DFT results

With HSE06, we obtain for an Al-on-Ga substitution adjacent to a S-on-O substitution in β-Ga2O3 [No. 12] (remark: the host may rearrange around Al_Ga–S_O(+4); S_O(+4) may not be converged; the host may rearrange around S_O(+4)) a complex binding energy (Al(Ga) (q = 0) + S(O) (q = +4) ⇌ (Al(Ga)-S(O)) (q = +4), positive = bound) of 0.02 eV.

With HSE06, we obtain for a Mg-on-Hf substitution adjacent to a F interstitial defect in monoclinic HfO2 (remark: Mg_Hf–F_i(-1) can rearrange into a lower defect; Mg_Hf–F_i can rearrange into a lower defect; the host may rearrange around Mg_Hf(+2); F_i(+1) can rearrange into a lower defect; F_i can rearrange into a lower defect) a complex binding energy (Fermi level at the host's own trapped hole's level, positive = bound) of -0.51 eV.

With HSE06, we obtain for a Na-on-Cd substitution adjacent to a P-on-Te substitution in zinc-blende CdTe [No. 216] (remark: the host may rearrange around Na_Cd–P_Te(+2); the host may rearrange around P_Te(+1)) a complex binding energy (Na(Cd) (q = -1) + P(Te) (q = +1) + 2 h⁺ ⇌ (Na(Cd)-P(Te)) (q = +2), positive = bound) of 0.94 eV.

Calculations on N on O's site next to interstitial F in InGaZnO4 [P2/m] (an ordered alloy) with PBE0 (remark: N_O–F_i(+2) can rearrange into a lower defect; N_O–F_i can rearrange into a lower defect; the host may rearrange around N_O(+3); N_O(+3) may not be converged; F_i can rearrange into a lower defect) yield a complex binding energy (N(O) (q = +3) + F(i) (q = -1) ⇌ (N(O)-F(i)) (q = +2), positive = bound) of 1.38 eV.

Calculations on a Ga-on-Hf substitution adjacent to a H interstitial defect in HfZrO4 [No. 7] (ordered mixed crystal) with HSE06 (remark: some electrons of Ga_Hf(-3) may be the host's own; the host may rearrange around Ga_Hf(-3)) yield a complex binding energy (Fermi energy at the conduction band edge, positive = bound) of -0.57 eV.

With r2SCAN, we obtain for a F-on-O substitution adjacent to a Si monovacancy in α-quartz SiO2 [No. 154] (remark: F_O–v_Si(-3) may not be converged; the host may rearrange around v_Si(-2)) a complex binding energy (F(O) (q = -1) + V(Si) (q = -2) ⇌ (F(O)-V(Si)) (q = -3), positive = bound) of 6.16 eV.

Calculations on a vanadium-on-Si substitution adjacent to a Si monovacancy in 4H-SiC with HSE06 (remark: V_Si–v_Si can rearrange into a lower defect; v_Si can rearrange into a lower defect) yield a complex binding energy (Fermi energy at mid-gap, positive = bound) of 0.74 eV.

Calculations on a Mg-on-Al substitution adjacent to a Cu interstitial defect in α-Al2O3 with HSE06 (remark: the host may rearrange around Mg_Al–Cu_i(-2); Mg_Al–Cu_i can rearrange into a lower defect; the host may rearrange around Cu_i(-1)) yield a complex binding energy (Mg(Al) (q = -1) + Cu(i) (q = -1) ⇌ (Mg(Al)-Cu(i)) (q = -2), positive = bound) of -0.09 eV.